Simulation summary

Calculations on MoWF<sub>6</sub> [#225] with r²SCAN+U yield a density of 4.67 g/cm³.
With r²SCAN, we obtain for SnTh<sub>2</sub>O<sub>2</sub> [#139] a density of 9.82 g/cm³, an energy above competing phases of 14 meV/atom, a cohesive energy of 6.93 eV/atom and a states at Fermi level of 0.13 per eV per atom.
With r²SCAN, we obtain for NaZnSb (sodium zinc antimonide) [#62] a density of 4.98 g/cm³ and a cohesive energy of 2.12 eV/atom.
With r²SCAN, we obtain for alpha-yttrium trialuminide a density of 3.59 g/cm³, an energy above competing phases of -27 meV/atom, a cohesive energy of 4.19 eV/atom and a states at Fermi level of 0.34 per eV per atom. Measurements on YAl3 (hexagonal, high-temperature) find a density of 3.6 g/cm³.
Calculations on Ag<sub>6</sub>La<sub>4</sub>O<sub>4</sub>Se<sub>5</sub> [#139] with r²SCAN yield a density of 7.16 g/cm³ and a cohesive energy of 4.88 eV/atom.
With r²SCAN, we obtain for HgReO4 [P-1] a density of 7.10 g/cm³, an energy above competing phases of -37 meV/atom and a cohesive energy of 4.65 eV/atom. Measurements on HgReO4 (phase not stated) find a density of 7.23 g/cm³.
With r²SCAN, we obtain for Ta<sub>2</sub>BaSe<sub>4</sub> [#25] (non-spin-polarized) a density of 7.71 g/cm³ and a cohesive energy of 5.31 eV/atom.
With r²SCAN+U, we obtain for KVMoF6 [P42/mmc] a density of 3.53 g/cm³ and an energy above competing phases of 28 meV/atom.
With r²SCAN, we obtain for BaTaO<sub>2</sub>N (BTON) [#46] a density of 8.61 g/cm³, an energy above competing phases of 11 meV/atom and a cohesive energy of 6.74 eV/atom.
Calculations on CuCsO<sub>2</sub> [#71] with r²SCAN+rVV10 yield a density of 4.44 g/cm³, an energy above competing phases of -51 meV/atom and a cohesive energy of 3.82 eV/atom.
Calculations on FeMoCl6 [Cc] with r²SCAN+U+rVV10 yield a density of 3.18 g/cm³ and an energy above competing phases of -4 meV/atom.
With r²SCAN+rVV10, we obtain for NbNS [#59] a density of 4.45 g/cm³ and a cohesive energy of 5.94 eV/atom.